Simulation summary

crystal, space group, method, result
tetragonal Ag2Ca2SeTeF2, P4mm, r²SCAN, volume of the unit cell 156.6 Å³; number of atoms in the cell 8; volume per atom 19.57 Å³
fluorite HfO2, -, r²SCAN, volume of the unit cell (12 atoms) 129.4 Å³
NaMgAs, P-6m2, PET-MAD-S 1.6 (machine-learned potential), volume of the unit cell 77.52 Å³; number of formula units Z 1
rocksalt HgSe, -, r²SCAN, volume of the unit cell (8 atoms) 190.1 Å³
hexagonal Zn5Y, P6/mmm, r²SCAN+rVV10, volume of the unit cell (6 atoms) 97.92 Å³; volume per atom 16.32 Å³
zinc-blende CdS, F-43m, DFT-LDA, volume of the unit cell (8 atoms) 192.4 Å³
triclinic C4H14N2O10Te2V2, P-1, r²SCAN+U+rVV10, volume of the unit cell (Z = 1) 328.4 Å³
rhombohedral InBN2, R-3m, PW91, volume of the unit cell (hexagonal axes) 109.1 Å³; number of formula units Z 3
AgGaS2, P3m1, optB86b-vdW, volume of the unit cell (Z = 1) 75.37 Å³
triclinic LiAlPO5H, P-1, HSE, volume of the unit cell 161.5 Å³; number of formula units Z 2
cubic AlSc3, Pm-3m, SevenNet-0 (machine-learned potential), volume of the unit cell 86.65 Å³; number of atoms in the cell 4; volume per atom 21.66 Å³
orthorhombic Zn3BeSeTeS2, Pmm2, r²SCAN, volume of the unit cell 167.5 Å³; number of formula units Z 1
Y3HfAl8, P3m1, r²SCAN, volume of the unit cell 232.6 Å³; number of atoms in the cell 12
KSbTe2, R-3m, r²SCAN, "volume of the unit cell (hexagonal axes, 12 atoms) 430.3 Å³; volume per atom 35.86 Å³"
monoclinic Ga2SrO4, C2, MACE-MPA-0 (machine-learned potential), volume of the unit cell 427.5 Å³; number of atoms in the cell 28; volume per atom 15.27 Å³
monoclinic Nb2Zr3C4, C2/m, GGA-PBEsol, volume of the unit cell (18 atoms) 240.4 Å³